Simulation summary

When KRhSe2 in P-3m1 (on the lattice of KRhS2) is calculated with HSE06, the computed E_g is 1.88 eV.

We ran r²SCAN+D3(BJ) on SSb2Se2 in C2/m, no. 12 and found that its median energy of optical transitions is 2.455 eV.

When the (112) face of palladium aluminum germanide Pd5AlGe in P4/mmm, no. 123 (top layer 2 Pd, then PdAlGe) is calculated with r²SCAN, the surface energy σ is 1.44 J/m².

When HfMoFe intermetallic in Imma, no. 74 is calculated with r²SCAN, the g(E_F) is 0.68 per eV per atom.

When CuSi in Immm is calculated with r²SCAN, the Tc with μ* = 0.10 is 0.00 K and the Tc with μ* = 0.16 is 0.00 K.

When a neutral O vacancy in orthorhombic perovskite LaO3Y (site 8d at 0.19 0.57 0.69, O-rich) is calculated with r²SCAN, the energy of formation is 6.88 eV.

When n-type conduction in scandium telluride Sc2Te3 in C2/m, no. 12 is calculated with HSE06+SOC, the highest power factor normalised by the relaxation time at 300 K is 11 ×10¹⁰ W/(m K² s), the highest power factor normalised by the relaxation time at 600 K is 29 ×10¹⁰ W/(m K² s) and the highest power factor normalised by the relaxation time at 900 K is 45 ×10¹⁰ W/(m K² s).

When Mg4SSe3 in R3m, no. 160 is calculated with r²SCAN+rVV10, the formation energy is -1.49 eV per atom.

When LuCuSn in P63/mmc is calculated with r²SCAN, the Cu NQCC (absolute value) is 15.6 MHz, the max. NQR freq. (Cu) is 7.79 MHz, the EFG tensor eigenvalue V_zz for Sn is 5.03 ×10²¹ V/m² and the asymmetry parameter η of the Sn EFG tensor is 0.00.

When the erbium nickel iodide Er6NiI10 in P-1, no. 2 is calculated with r²SCAN+rVV10, the elastic constant C24 is -2.0 GPa, the elastic constant C25 is -1.2 GPa, the elastic constant C26 is -4.2 GPa, the elastic constant C34 is -5.1 GPa, the elastic constant C35 is -2.8 GPa and the elastic constant C36 is -0.4 GPa.

When the yttrium nickel hafnium oxide Y4Ni3HfO14 in R-3m, no. 166 is calculated with r²SCAN+U, the formation energy is -2.63 eV per atom.

We ran r²SCAN+U on dreyerite (BiO4V) and found that its formation energy is -2.04 eV per atom.

We ran r²SCAN+rVV10 on La3BiNSe in P21/m and found that its nearest-neighbour bond length d(La–N) is 2.24 angstrom, its nearest-neighbour bond length d(La–Se) is 3.01 angstrom and its nearest-neighbour bond length d(La–Bi) is 3.21 angstrom.

We ran r²SCAN on the copper bismuth phosphide Cu4BiP10 in R3m, no. 160 and found that its hyperbolic bandwidth is 0.00 eV, its metric chroma (C*) is 3, its L* colour parameter is 68.4, its a* (CIE 1976 L*a*b*) is 2, its b* is -3 and its smallest principal plasma frequency ħω_p is 1.98 eV.

When the titanium vanadium boride Ti4VB6 in Cmmm, no. 65 is calculated with r²SCAN (remark: metallic, and in good metals electrons carry most of the heat), the K/μ is 1.10, the longitudinal sound velocity is 10.4 km/s, the shear sound velocity is 6.65 km/s, the Debye sound velocity v_D is 7.31 km/s, the T_D is 1018 K and the minimum lattice thermal conductivity κ_min is 2.9 W/(m K).

When the barium zirconium selenide Ba2ZrSe4 in P2_1/m, no. 11 is calculated with r²SCAN+rVV10, the E(VB) − E(VB−1) is 0.04 eV.

We ran r²SCAN+rVV10 on C13H16O2 in P-1, no. 2 and found that its computed E_g is 2.76 eV.

When O4SbTa in Cmc2_1, no. 36 is calculated with r²SCAN+rVV10 (remark: doubtful: it includes the strain energy of another functional's geometry), the formation energy is -2.43 eV per atom.

When Ta2Pd6Pt intermetallic in C2/m, no. 12 is calculated with r²SCAN, the product of resistivity and electron mean free path along the least favourable axis is 24.4 ×10⁻¹⁶ Ω m².

When the silver tin antimonide Ag4SnSb in P4/mmm, no. 123 (+0.5% biaxial strain in the (110) plane) is calculated with HSE06 (remark: doubtful: the k-mesh, or the interpolation on it, may be too coarse; without LO-TO splitting), the top zone-centre optical mode is 142 cm^-1.

We ran r²SCAN on Mg3Cu2AgIn3 in P-62m and found that its mean Bader atomic volume of magnesium is 6.5 Å3, its mean Bader atomic volume of copper is 20.4 Å3, its mean Bader atomic volume of silver is 29.5 Å3 and its mean Bader atomic volume of indium is 26.6 Å3.

When berlinite (AlO4P) in P3_121, no. 152 is calculated with r²SCAN, the band gap pressure coefficient is 102 meV/GPa, the computed V(dE_g/dV) is -3.34 eV, the computed change in the smallest direct energy gap per unit volumetric strain is -3.03 eV and the bulk modulus −V(∂P/∂V) is 32.8 GPa. When it is measured, the bulk modulus is 29.3 GPa (α-quartz type, 298 K, adiabatic, Hill average from single-crystal constants, ultrasonic pulse).

When BaRuV2O8 in P-3 is calculated with r²SCAN, the nearest-neighbour bond length d(V–O) is 1.65 angstrom, the nearest-neighbour bond length d(Ru–O) is 1.96 angstrom and the nearest-neighbour bond length d(Ba–O) is 2.89 angstrom.

When O6Pd2Sb in P4_2/mnm, no. 136 is calculated with r²SCAN, the EFG tensor eigenvalue V_zz for Sb is 5.07 ×10²¹ V/m², the asymmetry parameter η of the Sb EFG tensor is 0.78, the Sb NQCC (absolute value) is 66.6 MHz and the max. NQR freq. (Sb) is 18.3 MHz.

When TiCoNiGe in F-43m is calculated with r²SCAN, the 3d-projected local density of states at the Fermi level per eV per titanium atom is 0.53, the 3d-projected local density of states at the Fermi level per eV per cobalt atom is 0.45, the 3d-projected local density of states at the Fermi level per eV per nickel atom is 0.54, the 4s-projected local density of states at the Fermi level per eV per germanium atom is 0.012 and the 4p-projected local density of states at the Fermi level per eV per germanium atom is 0.12.

We ran r²SCAN+rVV10 on the TaN (110)/arsenene monolayer contact (remark: the sheet didn't stay whole) and found that its work of separation without relaxation is 2.850 J/m², its interfacial spacing is 2.363 angstrom, its work function Φ of the contact is 4.568 eV and its vacuum level shift on adding the 2D layer is 0.002 eV.

We ran r²SCAN on the scandium aluminum nitride ScAl3N4 in Cm, no. 8 and found that its α_a (300 K) is 2.3 ×10⁻⁶ K⁻¹, its b-axis CTE at 300 K is 3.8 ×10⁻⁶ K⁻¹ and its linear thermal expansion coefficient along the c axis at 300 K is 3.9 ×10⁻⁶ K⁻¹.

We ran r²SCAN+rVV10 on the plutonium sulfide PuS3 in P2_1/m, no. 11 and found that its formation energy is -1.39 eV per atom.

We ran HSE06 on the zirconium sulfide Zr2S in P6_3/mmc, no. 194 (+1.5% uniaxial strain along [0001], other dimensions held) and found that its density of states within about 0.2 eV of the Fermi energy is 0.337 states/eV per atom, its elastic strain energy is 3.891 meV atom⁻¹ and its uniaxial stress σ (positive in tension) is 4.096 GPa.

We ran PBE0 on Hf on Zr's site next to a vacancy of O in monoclinic ZrO2 in P21/c and found that its E_b (positive if bound) for Hf_Zr^0 + V_O^2+ → (Hf_Zr-V_O)^2+ is 0.01 eV, its E_b (positive if bound) for Hf_Zr^0 + V_O^+ → (Hf_Zr-V_O)^+ is -0.04 eV, its E_b (positive if bound) for Hf_Zr^0 + V_O^0 → (Hf_Zr-V_O)^0 is -0.03 eV and its E_b (positive if bound) for Hf_Zr^0 + V_O^- → (Hf_Zr-V_O)^- is -0.04 eV.

We ran PBEsol on Fe2NS3 in Pm, no. 6 and found that its cell volume per atom is 11.6 Å³/atom.

When the magnesium platinum phosphide MgPt5P in P4/mmm, no. 123 is calculated with HSEsol, the cell volume per atom is 14.8 Å³/atom.